Within HSE06, TlPbCuSiO₄ (P2₁) is found to have an aa component of the lattice thermal conductivity tensor at 300 K (phonon Boltzmann equation, DFT-HSE06) of 0.49 W/mK, a bb component of the lattice thermal conductivity tensor at 300 K (BTE with HSE06 force constants) of 0.52 W/mK, a lattice part of the thermal conductivity parallel to c at 300 K (Boltzmann transport theory, HSE06 hybrid DFT) of 0.35 W/mK, a mean free path above which phonons carry half of the heat at 300 K (Boltzmann transport, HSE06) of 8.1 nm, a mean phonon thermal conductivity κph at 300 K for isotopically pure material (Boltzmann transport, HSE06) of 0.47 W/mK and a relative weight of the four-phonon channel in the scattering of phonons that carry heat, from HSE06-based Boltzmann transport at 300 K of 28.8 %.

chalcopyrite CdSiAs₂ (I-42d) was studied in HSE06, where its aa component of the lattice thermal conductivity tensor at 300 K (phonon Boltzmann equation, DFT-HSE06) equals 8.77 W/mK, its bb component of the lattice thermal conductivity tensor at 300 K (BTE with HSE06 force constants) equals 8.77 W/mK, its lattice part of the thermal conductivity parallel to c at 300 K (Boltzmann transport theory, HSE06 hybrid DFT) equals 7.87 W/mK, its mean free path above which phonons carry half of the heat at 300 K (Boltzmann transport, HSE06) equals 269.4 nm, its mean phonon thermal conductivity κph at 300 K for isotopically pure material (Boltzmann transport, HSE06) equals 8.60 W/mK and its relative weight of the four-phonon channel in the scattering of phonons that carry heat, from HSE06-based Boltzmann transport at 300 K equals 12.9 %.